Simulation summary

CuCaSrBa2 (space group P4/mmm, #123) by r2SCAN => plasma frequency 2.35 eV, rms Fermi velocity 3.62 ×10⁵ m/s, resistivity times mean free path 35.4 ×10⁻¹⁶ Ω m², lowest plasma frequency 2.25 eV, highest plasma frequency 2.40 eV, resistivity times mean free path along best axis 34.5 ×10⁻¹⁶ Ω m²
Ni2YLaSi2 (space group P-3m1, #164) by r2SCAN => plasma frequency 4.49 eV, rms Fermi velocity 4.34 ×10⁵ m/s, resistivity times mean free path 12.1 ×10⁻¹⁶ Ω m², lowest plasma frequency 2.82 eV, highest plasma frequency 5.13 eV, resistivity times mean free path along best axis 10.1 ×10⁻¹⁶ Ω m²
Fe2Zr3 (space group P4/mmm, #123) by r2SCAN => plasma frequency 3.19 eV, rms Fermi velocity 2.95 ×10⁵ m/s, resistivity times mean free path 16.1 ×10⁻¹⁶ Ω m², lowest plasma frequency 1.32 eV, highest plasma frequency 3.79 eV, resistivity times mean free path along best axis 11.6 ×10⁻¹⁶ Ω m²
ZnRh3Sc2 (space group P-3m1, #164) by r2SCAN => plasma frequency 4.63 eV, rms Fermi velocity 7.29 ×10⁵ m/s, resistivity times mean free path 17.7 ×10⁻¹⁶ Ω m², lowest plasma frequency 4.46 eV, highest plasma frequency 4.72 eV, resistivity times mean free path along best axis 17.2 ×10⁻¹⁶ Ω m²